Calculated properties

Nb$_{2}$V$_{3}$Al (R-3m), (11-20) biaxial strain, ε = -1.2%
functional: PBEsol
lowest Γ-point phonon frequency excluding acoustic modes (imaginary reported as negative): 142.3 1/cm

CdZnSeTe (P3m1), -1.5% biaxial strain in the (0001) plane
functional: Stillinger-Weber (force field)
lowest Γ-point phonon frequency excluding acoustic modes (imaginary reported as negative): 40.36 1/cm